Cd2 S3 Se1 Zn2 [Pm] by AM05 -> volume of the conventional unit cell (8 atoms) 183.4 Å³